{"compound": "SrY3", "space_group": "P-6m2, No. 187", "method": "r²SCAN", "energy above hull [meV/atom]": 101, "cohesive energy [eV/atom]": 3.44, "states at Fermi level [per eV per atom]": 0.82, "unenhanced Sommerfeld coefficient [mJ/(mol K²)]": 7.72, "density [g/cm³]": 3.94}
{"compound": "NbW3", "space_group": "Immm", "method": "r²SCAN", "lowest optical phonon at the zone centre (negative if imaginary) [cm⁻¹]": 152.8, "mean linear thermal expansion coefficient at 300 K [10⁻⁶/K]": 4.511, "mean Grüneisen parameter at 300 K": 1.583, "heat capacity at constant pressure at 300 K [J/(mol K)]": 95.44, "entropy at 298.15 K [J/(mol K)]": 125.56}
{"compound": "Co3Al2B2", "space_group": "Cmmm, No. 65", "method": "PBEsol+DMFT", "electronic heat capacity coefficient γ [mJ/(mol K²)]": 14.511}
{"compound": "CuFeAlO4", "space_group": "P2_1, No. 4", "method": "r²SCAN+U", "isochoric heat capacity (50 K) [J/(mol K)]": 11.2, "isochoric heat capacity (100 K) [J/(mol K)]": 42.0, "isochoric heat capacity (200 K) [J/(mol K)]": 97.3, "isochoric heat capacity (298 K) [J/(mol K)]": 128.1, "isochoric heat capacity (600 K) [J/(mol K)]": 160.3, "isochoric heat capacity (1000 K) [J/(mol K)]": 169.4}